DFT results

| Crystal | Space group | Case | Method | Remark | Result |
|---|---|---|---|---|---|
| triclinic BaAg2SnTe3S | P1 | - | r2SCAN+rVV10 | - | bulk modulus B 31 GPa |
| orthorhombic AlBNP | Pmm2 | -1% biaxial strain in the (010) plane | DFT-PBEsol | - | softest optical mode frequency at q = 0 (negative if unstable) 269.1 cm^-1 |
| La3Ga2AlO9 | P-3m1 | - | DFT-r2SCAN | - | average QTAIM atomic volume of La 17.2 Å^3; average QTAIM atomic volume of Ga 6.3 Å^3; average QTAIM atomic volume of Al 3.0 Å^3; average QTAIM atomic volume of O 11.5 Å^3 |
| triclinic C10H13NO | P1 | - | r2SCAN+rVV10 | - | occupation n_2p per C atom 2.8; band center ε_2p − E_VBM of occupied C states -4.18 eV; occupation n_1s per H atom 0.7; band center ε_1s − E_VBM of occupied H states -5.07 eV; occupation n_2p per O atom 4.7; band center ε_2p − E_VBM of occupied O states -2.81 eV |
| orthorhombic MgNi6Zn5 | Immm | - | DFT-r2SCAN | - | electric field gradient Vzz at Mg -0.32 ×10²¹ V/m²; EFG asymmetry parameter η at the Mg site 0.18; absolute value of eQV_zz/h at the magnesium nucleus 1.54 MHz; maximum magnesium nuclear quadrupole resonance (NQR) frequency 0.458 MHz |
| BaPbO3 | I4/mcm | on the lattice of BaZrO3 | DFT-HSE06 | - | calculated band gap Eg 0.5 eV |
| Tl3AgMo2O8 | P-3m1 | - | DFT-r2SCAN | - | me* (DOS) 2.8 m0; effective DOS Nc (T = 300 K) 1.2e+20 cm^-3; energy of the next conduction band above the lowest one 0.12 eV; hole effective mass mp* 11 m0; density of states effective mass of holes 12 m0; effective density of states for holes at T = 300 K 1e+21 cm^-3 |
| rhombohedral Mg2Cd5Te7 | R3m | - | DFT-PBEsol | - | electron band mass 0.08 m0 |
| orthorhombic Pr6N3S4Br | Pnma | (101)-oriented surface, outermost layer Pr, subsurface Pr2NS2Br, from the bulk band edges | DFT-HSE06 | 4f levels left out | surface electron affinity (EA) 3.1 eV |
| monoclinic KH3PO3F | P21/c | - | DFT-r2SCAN | - | me* (DOS) 4.2 m0; effective DOS Nc (T = 300 K) 2.2e+20 cm^-3; energy of the next conduction band above the lowest one 0.00 eV; hole effective mass mp* 18 m0; density of states effective mass of holes 12 m0; effective density of states for holes at T = 300 K 1.1e+21 cm^-3 |
| tetragonal Ti5CoSb2 | I4/mcm | (310)-oriented surface | DFT-r2SCAN | - | surface energy 1.4 J m-2 |
| orthorhombic PdCuBiSeS | Cmc21 | - | BEEF-vdW | - | average volume per atom 22 Å³/atom |
| KBeUS4 | P21/m | - | DFT-r2SCAN | - | energy above the ground-state hull 61 meV per atom; cohesion energy 4.58 eV/atom; density ρ 4.34 g/cm3; spin-orbit-corrected formation energy per atom -1.464 eV/atom |
| tetragonal Hf2RuCu | P4/mmm | - | DFT-HSE06 | doubtful: it includes the strain energy of another functional's geometry | heat of formation -0.5 eV/atom |
| tetragonal Y2Sc2CSb2 | I4/mmm | - | DFT-PBEsol | - | bulk modulus B 87 GPa |
| TiVCo2As2 | P-4m2 | - | DFT-r2SCAN | - | average DOS within approximately ±0.2 eV of the Fermi level 0.406 states/eV per atom; spin polarization near the Fermi level 93.61 %; largest local spin magnetic moment μ_spin 1.337 μB |